DFT results

r2SCAN run on Cu2CdGeS4 (space group I-42m, no. 121) finished: hole Fröhlich polaron binding energy = 19 meV, electron polaron binding energy (Fröhlich model) = 8 meV
r2SCAN run on AgAlSi3O8 (space group P-1, no. 2) finished: hole Fröhlich polaron binding energy = 855 meV, electron polaron binding energy (Fröhlich model) = 155 meV
r2SCAN run on arsenopyrite-type RhP2 (space group P21/c, no. 14) finished: hole Fröhlich polaron binding energy = 6 meV, electron polaron binding energy (Fröhlich model) = 13 meV
r2SCAN run on MgHgSi2P4 (space group I-4) finished: hole Fröhlich polaron binding energy = 13 meV, electron polaron binding energy (Fröhlich model) = 10 meV